First-principles data

Q: What does HSE06 give for zinc blende cadmium telluride in F$\bar{4}$3m, No. 216 (ε$_{biax}$ = +3% in the (001) plane, all other strains zero)?
A: The calculated min. direct gap is 1.344 eV.
Experiment gives unstrained CdTe (β, F-43m) a band gap of 1.44 eV (300 K).

Q: What does HSE06@PBE give for a free-standing 2D crystal of CaH$_4$ZnO$_4$ (-0.5% in-plane biaxial strain)?
A: The calculated min. direct gap is 4.732 eV.

Task: estimate the r2SCAN result for ZrSiC$_2$ in P3m1, No. 156 (uniaxially strained by +2.4% along [11$\bar{2}$0]).
Answer: calculated min. direct gap 1.242 eV

Task: estimate the GLLB-SC result for cadmium germanium nitride (CdGeN$_2$) in R$\bar{3}$m, No. 166 (fixed ZnGeN$_2$ cell).
Answer: calculated min. direct gap 2.820 eV

Q: What does HSE03 give for TiPdGe in F$\bar{4}$3m, No. 216 (at a pressure of 20 GPa)?
A: The calculated min. direct gap is 2.072 eV.

Task: estimate the HSE06@PBE result for a free-standing 2D crystal of ordered W$_{0.5}$Mo$_{0.5}$S$_2$ in Cm, No. 8 (1 layer thick).
Answer: calculated min. direct gap 2.374 eV
When bulk W0.5Mo0.5S2 (alloy, P63/mmc) is measured, the smallest direct gap is 1.86 eV (300 K, A exciton transition energy, exciton binding not added).

Q: What does r2SCAN give for sodium hexafluoroantimonate(V) (NaSbF$_6$) in Fm$\bar{3}$m, No. 225 (at a pressure of 3 GPa)?
A: The calculated min. direct gap is 6.269 eV.

Task: estimate the GW (G0W0 from PBEsol) result for zinc blende gallium(III) phosphide.
Answer: calculated min. direct gap 2.396 eV
When it is measured, the smallest direct gap is 2.89 eV (zincblende, 0 K).